First-principles data

* tetragonal NH₄AlF₄ (ammonium tetrafluoroaluminate) in P4₂/mbc, No. 135: r2SCAN+rVV10 vibrational entropy (50 K) 8 J/(mol K), vibrational entropy (100 K) 31 J/(mol K), vibrational entropy (200 K) 86 J/(mol K), vibrational entropy (298 K) 135 J/(mol K), vibrational entropy (600 K) 245 J/(mol K), vibrational entropy (1000 K) 343 J/(mol K)
* rhombohedral Y₃MgAl₈ in R3m, No. 160: r2SCAN energy above hull 23 meV/atom, cohesive energy 4.00 eV/atom, states at Fermi level 0.61 per eV per atom, unenhanced Sommerfeld coefficient 17.3 mJ/(mol K²), density 3.55 g/cm³
* tetragonal CuAgAu₂ in P4/mmm, No. 123: r2SCAN energy above hull 45 meV/atom, cohesive energy 3.43 eV/atom, states at Fermi level 0.27 per eV per atom, unenhanced Sommerfeld coefficient 2.52 mJ/(mol K²), density 14.65 g/cm³, formation energy with spin-orbit coupling -0.031 eV/atom
* hexagonal YRuAl in P-62m, No. 189: PBEsol+DMFT electronic heat capacity coefficient γ 4.293 mJ/(mol K²)
* orthorhombic Ti₂Pd₃ in Cmcm, No. 63: r2SCAN energy above hull 0.0 meV/atom, cohesive energy 4.95 eV/atom, states at Fermi level 0.67 per eV per atom, unenhanced Sommerfeld coefficient 7.90 mJ/(mol K²), density 8.94 g/cm³
* stannite CuZn2GaSe4 in I-42m: r2SCAN isochoric heat capacity (50 K) 65.6 J/(mol K), isochoric heat capacity (100 K) 132.0 J/(mol K), isochoric heat capacity (200 K) 177.6 J/(mol K), isochoric heat capacity (298 K) 188.8 J/(mol K), isochoric heat capacity (600 K) 196.8 J/(mol K), isochoric heat capacity (1000 K) 198.4 J/(mol K)
* amorphous Co72B23Ta5: r2SCAN (remark: a learned potential made the glass) vibrational entropy at 300 K 2.98 k_B per atom, zero-point energy 50.3 meV/atom
* LaBiO3 in R3c: r2SCAN isochoric heat capacity (50 K) 29.0 J/(mol K), isochoric heat capacity (100 K) 59.0 J/(mol K), isochoric heat capacity (200 K) 94.0 J/(mol K), isochoric heat capacity (298 K) 108.0 J/(mol K), isochoric heat capacity (600 K) 120.0 J/(mol K), isochoric heat capacity (1000 K) 123.0 J/(mol K)
* tetragonal SrPu₃V₄O₁₆ in P-4m2, No. 115: r2SCAN+U energy above hull 0.0 meV/atom, states at Fermi level 0.47 per eV per atom, unenhanced Sommerfeld coefficient 26.4 mJ/(mol K²), density 6.17 g/cm³, states at Fermi level with spin-orbit coupling 0.50 per eV per atom
* orthorhombic ZrRhNiCu in Pmmm, No. 47, uniaxial ε_[001] = +4.5%, ε_⊥ = 0: PBEsol+DMFT electronic heat capacity coefficient γ 1.768 mJ/(mol K²)
* amorphous Zr₀.₆₅W₀.₁₄Cu₀.₁₂Si₀.₀₉: r2SCAN (remark: a learned potential made the glass) vibrational entropy at 300 K 4.44 k_B per atom, zero-point energy 28.0 meV/atom
* MgRh2Bi in Fm-3m: r2SCAN energy above hull 103 meV/atom, cohesive energy 4.00 eV/atom, states at Fermi level 0.40 per eV per atom, unenhanced Sommerfeld coefficient 3.76 mJ/(mol K²), density 10.78 g/cm³, formation energy with spin-orbit coupling -0.228 eV/atom